At the PBE level, ordered W0.5Mo0.5GeSi (Amm2) shows a volume of the conventional unit cell of 174.2 Å³, a number of atoms in the cell of 12 and a volume per atom of 14.51 Å³. At the GFN1-xTB (tight binding) level, CuAu-ordered Al0.5Ga0.5As shows a volume of the conventional unit cell of 91.25 Å³ and a number of atoms in the cell of 4. According to r²SCAN+U, Na3Mn2Sb3O12 (R3) has a volume of the conventional unit cell (hexagonal axes) of 735.6 Å³ and a number of atoms in the cell of 60. According to r²SCAN, YbPt (Cmcm) has a volume of the conventional unit cell of 174.2 Å³ and a number of formula units Z of 4.